Simulation summary

r2SCAN+U+rVV10 gives Ti3SeBr4Cl3 in P3 a conduction-band effective mass parallel to the ab plane of 8.7 m_0 and an effective electron mass in the c direction of 49 m_0.
DFT (r2SCAN) gives Ni2Pt2Cu in Immm a ħω_p (intraband, unscreened) of 5.52 eV, a smallest principal value of unscreened ħω_p of 4.53 eV, a LSPR quality factor −ε′/ε″ (λ = 633 nm) of 0.68, an α_s (opaque sample) of 28 %, a daylight transmittance of a 10 nm film of 21 % and a hyperbolic bandwidth of 0.00 eV.
r2SCAN+U+rVV10 gives KBiMn2Cl8 (potassium bismuth manganese chloride) in P-1, no. 2 a magnitude of e²qQ/h at the Bi site of 43.1 MHz, a highest Bi NQR frequency of 7.00 MHz, an electric field gradient (EFG) V_zz at manganese nuclei of 2.53 ×10²¹ V/m², an electric field gradient asymmetry η at the manganese nucleus of 0.80, a magnitude of e²qQ/h at the Mn site of 20.2 MHz and a highest Mn NQR frequency of 5.51 MHz.
DFT (r2SCAN) gives Ti3Mo2Tc2 intermetallic in Cmcm, no. 63 a bulk elastic modulus of 206 GPa.
r2SCAN+rVV10 gives MgSb2F12 in C2, no. 5 (remark: without LO-TO splitting) a highest Γ-point phonon frequency of 716 1/cm.
DFT (r2SCAN) gives MgZn2In intermetallic in P4/mmm, no. 123 a number of electrons in occupied 3d states per Zn atom of 10, a Zn 3d-band center vs. E_F (occupied states) of -7.69 eV, a number of electrons in occupied 5s states per In atom of 1.7, an In 5s-band center vs. E_F (occupied states) of -5.84 eV, a number of electrons in occupied 5p states per In atom of 3.3 and an In 5p-band center vs. E_F (occupied states) of -3.39 eV.
DFT (r2SCAN) gives YIrAl11 in C2/m a 46 component of the elastic stiffness tensor in Voigt notation of -12.4 GPa.
DFT (r2SCAN) predicts that La2Au3Al4Si2 in Cmmm has a 450 nm reflectance of 43 %, a 550 nm reflectance of 46 %, a 633 nm reflectance of 48 % and a 650 nm reflectance of 49 %.